Simulation summary

compound	method	remark	calculated gap without tail states [eV]
amorphous Ge₁₂As₂₇Sb₅Se₅₆ (at.%)	HSE06 hybrid DFT	a learned potential made the glass	2.125
amorphous Ga₁₂Ge₇Te₈₁ (at.%)	HSE06 hybrid DFT	a learned potential made the glass	1.168
amorphous Ge24As19Si13Se34.3Te9.7	r²SCAN+D3	a learned potential made the glass	1.446